Crystal, Space group, Method, Remark, Result
CuAgSn2Zn2Mn2Se8, "C2, monoclinic", r2SCAN, another spin order may be lower, total spin moment per formula unit 8.46 μB
strontium feldspar (SrAl2Si2O8), -, r2SCAN+rVV10, -, magnetic moment 0.00 μB/formula unit
Ge2Sb, "C2/m, monoclinic", r2SCAN, -, magnetic moment 0.00 μB per formula unit
C24H18CuN8O2, "P-1, triclinic", r2SCAN+rVV10, -, total spin moment per formula unit 0.00 μB